Simulation summary

When K3GeSe3 (space group C2/m) is calculated with r2SCAN+rVV10, the constant-volume heat capacity at 50 K is 81.2 J/(mol K), the constant-volume heat capacity at 100 K is 132.3 J/(mol K), the constant-volume heat capacity at 200 K is 161.0 J/(mol K), the constant-volume heat capacity at 298 K is 168.0 J/(mol K), the constant-volume heat capacity at 600 K is 172.9 J/(mol K) and the constant-volume heat capacity at 1000 K is 174.3 J/(mol K).

We ran PBEsol+DMFT on CoNiAuCuN (space group Pmmm) and found that its γel is 65.20 mJ/(mol K²).

We ran r2SCAN+rVV10 on Ce3Al2I2 (space group C2/m) and found that its convex hull distance ΔE_hull is 9 meV/atom, its cohesive energy (E_coh) is 4.24 eV atom⁻¹, its DOS(EF) is 0.55 per eV per atom, its bare electronic specific heat coefficient γ is 9.17 mJ/(mol K²) and its D_calc is 5.50 g/cm³.

When ZrTi2Sb3 (space group Pmc2_1) is calculated with DFT-r2SCAN, the convex hull distance ΔE_hull is 63 meV/atom, the cohesive energy (E_coh) is 4.37 eV atom⁻¹, the DOS(EF) is 0.39 per eV per atom, the bare electronic specific heat coefficient γ is 5.52 mJ/(mol K²), the D_calc is 6.73 g/cm³ and the formation enthalpy with spin-orbit coupling is -0.588 eV atom⁻¹.

We ran r2SCAN+rVV10 on melt-quenched amorphous Si0.61Al0.27B0.12O1.451N0.236 (remark: a learned potential made the glass) and found that its vibrational entropy S_vib at room temperature is 1.61 k_B per atom and its ZPVE is 105 meV/atom.

We ran r2SCAN, quasi-harmonic to first order, at constant pressure, with the electrons' part, if any on Co2Ni4Si3 (space group Pnma) and found that its r2SCAN-calculated heat capacity Cp at room temperature is 204.3 J/(mol K).

When the (110) surface plane of Hf5VRu4 (space group P4/mmm) (4.5 Å thick film) is calculated with PBEsol+DMFT (remark: not the ground state), the γel is 20.61 mJ/(mol K²).

We ran PBEsol+DMFT on Ni3AuSn2 (space group P6/mmm) (P6/mmm chemical order, 67% hetero-pairs) and found that its γel is 10.956 mJ/(mol K²).

When TiRuRhPt (space group Pmmm) is calculated with DFT-r2SCAN, the convex hull distance ΔE_hull is 55 meV/atom, the cohesive energy (E_coh) is 6.18 eV atom⁻¹, the DOS(EF) is 0.83 per eV per atom, the bare electronic specific heat coefficient γ is 7.80 mJ/(mol K²), the D_calc is 13.02 g/cm³ and the formation enthalpy with spin-orbit coupling is -0.659 eV atom⁻¹.

We ran PBEsol+DMFT on ScRu2P2 (space group I4/mmm) and found that its γel is 4.675 mJ/(mol K²).

When Ag8Ga2Sn (space group Imm2) is calculated with DFT-r2SCAN, the convex hull distance ΔE_hull is 50 meV/atom, the cohesive energy (E_coh) is 2.86 eV atom⁻¹, the DOS(EF) is 0.27 per eV per atom, the bare electronic specific heat coefficient γ is 7.0 mJ/(mol K²), the D_calc is 9.37 g/cm³ and the formation enthalpy with spin-orbit coupling is 0.038 eV atom⁻¹.

We ran DFT-r2SCAN on Y2Pt3Si2 (space group Pbam) and found that its convex hull distance ΔE_hull is 0.0 meV/atom, its cohesive energy (E_coh) is 6.24 eV atom⁻¹, its DOS(EF) is 0.23 per eV per atom, its bare electronic specific heat coefficient γ is 3.78 mJ/(mol K²), its D_calc is 11 g/cm³ and its formation enthalpy with spin-orbit coupling is -1.278 eV atom⁻¹.

We ran DFT-r2SCAN on ZrIr3B4 (space group P6_3/m) and found that its S_vib(50 K) is 12.8 J/(mol K), its S_vib(100 K) is 50.4 J/(mol K), its S_vib(200 K) is 120.8 J/(mol K), its S_vib(298 K) is 178.4 J/(mol K), its S_vib(600 K) is 300.0 J/(mol K) and its S_vib(1000 K) is 397.6 J/(mol K).

When La2MgNi3Sn4 (space group P-4m2) is calculated with DFT-r2SCAN, the convex hull distance ΔE_hull is 38 meV/atom, the cohesive energy (E_coh) is 4.22 eV atom⁻¹, the DOS(EF) is 0.46 per eV per atom, the bare electronic specific heat coefficient γ is 11.0 mJ/(mol K²), the D_calc is 7.34 g/cm³ and the formation enthalpy with spin-orbit coupling is -0.566 eV atom⁻¹.

We ran DFT-r2SCAN on Pt12Ga3Si (space group P4/mmm) and found that its convex hull distance ΔE_hull is 72 meV/atom, its cohesive energy (E_coh) is 5.52 eV atom⁻¹, its DOS(EF) is 0.53 per eV per atom, its bare electronic specific heat coefficient γ is 19.8 mJ/(mol K²), its D_calc is 18.05 g/cm³ and its formation enthalpy with spin-orbit coupling is -0.411 eV atom⁻¹.

When HfZrB3 (space group Cmcm) is calculated with DFT-r2SCAN, the convex hull distance ΔE_hull is 16 meV/atom, the cohesive energy (E_coh) is 7.07 eV atom⁻¹, the DOS(EF) is 0.23 per eV per atom, the bare electronic specific heat coefficient γ is 2.70 mJ/(mol K²), the D_calc is 8.86 g/cm³ and the formation enthalpy with spin-orbit coupling is -0.949 eV atom⁻¹.

We ran DFT-r2SCAN on Ca2NiPtSn4 (space group Amm2) and found that its convex hull distance ΔE_hull is 19 meV/atom, its cohesive energy (E_coh) is 4.06 eV atom⁻¹, its DOS(EF) is 0.32 per eV per atom, its bare electronic specific heat coefficient γ is 6.08 mJ/(mol K²), its D_calc is 7.47 g/cm³ and its formation enthalpy with spin-orbit coupling is -0.608 eV atom⁻¹.

When Sn2PTe (space group R-3m) is calculated with r2SCAN+rVV10, the convex hull distance ΔE_hull is 64 meV/atom, the cohesive energy (E_coh) is 3.36 eV atom⁻¹, the DOS(EF) is 0.50 per eV per atom, the bare electronic specific heat coefficient γ is 4.72 mJ/(mol K²), the D_calc is 6.37 g/cm³ and the formation enthalpy with spin-orbit coupling is -0.101 eV atom⁻¹.

We ran DFT-r2SCAN on Sc2PtCu (space group Fm-3m) and found that its convex hull distance ΔE_hull is 0.0 meV/atom, its cohesive energy (E_coh) is 5.25 eV atom⁻¹, its DOS(EF) is 0.59 per eV per atom, its bare electronic specific heat coefficient γ is 5.60 mJ/(mol K²), its D_calc is 8.36 g/cm³ and its formation enthalpy with spin-orbit coupling is -0.835 eV atom⁻¹.

We ran PBEsol+DMFT on Nb2CS2 (space group R-3m) (-0.8% [11-20] uniaxial strain) and found that its γel is 3.665 mJ/(mol K²).

When Ti5CN4 (space group Immm) is calculated with DFT-r2SCAN, the convex hull distance ΔE_hull is 7 meV/atom, the cohesive energy (E_coh) is 6.79 eV atom⁻¹, the DOS(EF) is 0.37 per eV per atom, the bare electronic specific heat coefficient γ is 8.7 mJ/(mol K²) and the D_calc is 5.32 g/cm³.

We ran DFT-r2SCAN on Mn2PdAu2 (space group C2/m) and found that its convex hull distance ΔE_hull is 26 meV/atom, its cohesive energy (E_coh) is 3.85 eV atom⁻¹, its DOS(EF) is 0.34 per eV per atom, its bare electronic specific heat coefficient γ is 4.00 mJ/(mol K²), its D_calc is 12.73 g/cm³ and its formation enthalpy with spin-orbit coupling is -0.389 eV atom⁻¹.

When Fe3Al5 (space group P4/mmm) (double counting: fixed, bands: pbesol, kelvin: 600) is calculated with PBEsol+DMFT at 600 K with a fixed double counting, the magnetic-ion contribution to the states at the poorer edge of the DMFT gap (0 if there is no gap or a wide band sets it) is 0.00 % and the electronic heat capacity coefficient by DMFT is 17.6 mJ/(mol K²).

When Fe2Si3 (space group P-3m1) is calculated with DFT-r2SCAN, the convex hull distance ΔE_hull is 107 meV/atom, the cohesive energy (E_coh) is 4.84 eV atom⁻¹, the DOS(EF) is 0.62 per eV per atom, the bare electronic specific heat coefficient γ is 7.25 mJ/(mol K²) and the D_calc is 5.59 g/cm³.